DFT results

formula	space group	method	remark	result
cubic TiC(100)/hexagonal Ba4Ta2O9(0001) interface	-	r2SCAN+rVV10	this method failed a lab check: work of separation	separation work 0.26 J m⁻²
CaIrZn11	C2/m	r²SCAN	-	hyperbolic window width 0.00 eV; average interband dielectric loss factor ε″ over the 800–2500 nm band 56
Co2RuIr2	P-3m1	r²SCAN	-	average Bader volume per Co atom 11.0 Å3; average Bader volume per Ru atom 12.7 Å3; average Bader volume per Ir atom 15.0 Å3
Ba2LaInTe4	P2/m	r2SCAN+rVV10	-	elastic tensor component C44 28.5 GPa; elastic tensor component C55 29.2 GPa; elastic tensor component C66 18.8 GPa; elastic tensor component C15 -15.3 GPa; elastic tensor component C25 12.7 GPa; elastic tensor component C35 -1.0 GPa